Calculated properties

At the r2SCAN with independent particles and HSE06's gap, where absorption reaches 1 per μm level, chalcopyrite AlCuTe$_2$ (gap: HSE06, wavelength: 1550, thickness: 500) shows a photon energy at which the absorption coefficient reaches 1 μm⁻¹ of 2.30 eV. According to r2SCAN with independent particles and r2SCANh's gap, where absorption reaches 1 per μm, Ag2HgSiSeS3 (Cm) (gap: own, wavelength: 589, thickness: 500) (remark: by direct transitions alone, 0.27 eV above the indirect gap) has a photon energy at which the absorption coefficient reaches 1 μm⁻¹ of 1.57 eV.